DFT results

cubic Sn7Ru3 (space group No. 229) by DFT-r2SCAN => mean coefficient of linear thermal expansion at 1000 K 10.5 ×10⁻⁶ K⁻¹, mean coefficient of linear thermal expansion at 1300 K 10.5 ×10⁻⁶ K⁻¹
triclinic TlScLi2S2Se2 (space group No. 1) by DFT-r2SCAN => calculated band gap 1.85 eV
cubic Zn2TiHf (space group No. 225) by r2SCAN+SOC => density of electronic states g(E) within roughly 0.4 eV on either side of the Fermi level 0.534 states/eV per atom
(010) monoclinic V4Nb3TaO20 surface (space group No. 6) by HSE06, as a correction to r2SCAN+rVV10 => surface HSE06 ionization potential 9.57 eV, surface EA (HSE06) 6.24 eV
triclinic Fe4Ge (space group No. 2) by DFT-r2SCAN => NN Fe–Fe separation 2.40 Å, Fe–Ge nearest-neighbor distance 2.50 Å
monoclinic PaCrO5 (space group No. 5) by DFT-r2SCAN => average electron effective mass 5.20 m_0
monoclinic SnMgRbTe3 (space group No. 11) by r2SCAN+rVV10 => DOS at E_F with SOC 0.36 per eV per atom
orthorhombic BaAu2P4(001)/rhombohedral InSe(0001) junction by r2SCAN+rVV10 => shortest film–substrate distance 3.30 Å
InAlN2 (space group Pna21) by DFT-r2SCAN => 11 component of the elastic stiffness tensor in Voigt notation 298 GPa, 12 component of the elastic stiffness tensor in Voigt notation 126 GPa, 13 component of the elastic stiffness tensor in Voigt notation 94.3 GPa, 22 component of the elastic stiffness tensor in Voigt notation 297 GPa, 23 component of the elastic stiffness tensor in Voigt notation 103 GPa, 33 component of the elastic stiffness tensor in Voigt notation 323 GPa
Mg9GaO8 (space group P-3m1) by r2SCAN, for the best-conducting or the mean polarisation => lowest plasmon energy for the electric field along the most conductive direction or averaged over directions 2.41 eV
cubic ytterbium (Yb) (space group No. 225) by DFT-r2SCAN => volume-normalized absorption cross section of a small nanosphere in water (400–700 nm) 23 μm²/μm³, volume-normalized absorption cross section of a small nanosphere in water (700–1350 nm) 6.7 μm²/μm³
triclinic Ni(NO3)2·4H2O (space group No. 2) by r2SCAN+U+rVV10 => average volume per atom 8.5 Å^3/atom
tetragonal Al3MoSc4 (space group No. 139) by DFT-r2SCAN (remark: metallic, and in good metals electrons carry most of the heat) => Wiedemann–Franz estimate of κ_e at T = 300 K 22 W/(m K), bulk modulus divided by modulus of rigidity 1.63, longitudinal wave speed c_L 6.58 km/s, S-wave velocity V_S 3.82 km/s, mean sound velocity v_m 4.24 km/s, Debye temperature (Θ_D) 473 K, κ_L,min 1.1 W/(m K)
monoclinic Si4Ge3Sn (space group No. 8), -3% biaxial strain in the (001) plane, other dimensions held by HSEsol => strain energy 23.00 meV/atom, mean in-plane stress (negative in compression) -5.655 GPa
LaW9O28 (space group P6mm) by r2SCAN+U => 2p orbital population per O atom (occupied states) 4.8, E_F-referenced center of mass of the occupied O 2p partial DOS -5.26 eV
3R-niobium(IV) sulfide (space group No. 160) by r2SCAN+rVV10 shifted to the HSE06 gap => calculated onset energy in excess of the band gap E_g 0.11 eV, lowest photon energy with direct absorption coefficient α_dir ≥ 10 μm⁻¹ 0.71 eV, direct optical absorption coefficient α at λ = 589 nm 13 per μm, η_max of an ideal 0.5 μm thick solar cell (direct transitions only) 17.9 %